Crystal  Space group  Theory  Result
TaIr5Al4  P4/mmm, #123  r²SCAN  Ir–Al nearest-neighbor distance 2.56 Å; Ta–Ir nearest-neighbor distance 2.82 Å
Mo6Mn6C  Fd-3m  r²SCAN  Mo–C nearest-neighbor distance 2.12 Å; dNN(Mn–Mn) 2.42 Å
BaSrHfS4  I4mm, #107  r2SCAN+rVV10  Hf–S nearest-neighbor distance 2.45 Å; Sr–S nearest-neighbor distance 2.95 Å; Ba–S nearest-neighbor distance 2.99 Å
CaLa5Mg6  Cmmm, #65  r²SCAN  Ca–Mg nearest-neighbor distance 3.42 Å; La–Mg nearest-neighbor distance 3.43 Å
BaPd2Sb2  I4/mmm, #139  r2SCAN+rVV10  Pd–Sb nearest-neighbor distance 2.70 Å; Ba–Sb nearest-neighbor distance 3.53 Å
MnPd4Sb  C2/m  r²SCAN  Mn–Pd nearest-neighbor distance 2.72 Å; Pd–Sb nearest-neighbor distance 2.72 Å
Hf6CrAl2  P-62m, #189  r²SCAN  Hf–Cr nearest-neighbor distance 2.67 Å; Hf–Al nearest-neighbor distance 2.94 Å
VW2Mo2  C2/m, #12  r²SCAN  dNN(Mo–Mo) 2.67 Å; V–W nearest-neighbor distance 2.69 Å
YPt4B  P6/mmm, #191  r²SCAN  Pt–B nearest-neighbor distance 2.18 Å; dNN(Pt–Pt) 2.70 Å; Y–Pt nearest-neighbor distance 3.10 Å
TiFeCo2  P4/mmm  r²SCAN  Fe–Co nearest-neighbor distance 2.48 Å; Ti–Co nearest-neighbor distance 2.57 Å
Ba2LuCu3O6  P4/mmm, #123  r2SCAN+U  Cu–O nearest-neighbor distance 1.81 Å; Lu–O nearest-neighbor distance 2.37 Å; Ba–O nearest-neighbor distance 2.76 Å
Zr2TeSe  P4mm, #99  r²SCAN  Zr–Se nearest-neighbor distance 2.77 Å; Zr–Te nearest-neighbor distance 2.92 Å
RaHgAs2O7  P-1, #2  r²SCAN  As–O nearest-neighbor distance 1.65 Å; Hg–O nearest-neighbor distance 2.15 Å; Ra–O nearest-neighbor distance 2.80 Å
Ba3Al4  Immm, #71  r²SCAN  dNN(Al–Al) 2.65 Å; Ba–Al nearest-neighbor distance 3.58 Å
C13H8ClF2NO  P-1, #2  r2SCAN+rVV10  H–N nearest-neighbor distance 1.02 Å; C–H nearest-neighbor distance 1.08 Å; C–O nearest-neighbor distance 1.23 Å; C–F nearest-neighbor distance 1.35 Å; dNN(C–C) 1.38 Å; C–Cl nearest-neighbor distance 1.73 Å
LiY3Rh2  P-3m1, #164  r²SCAN  Y–Rh nearest-neighbor distance 2.93 Å; Li–Y nearest-neighbor distance 3.01 Å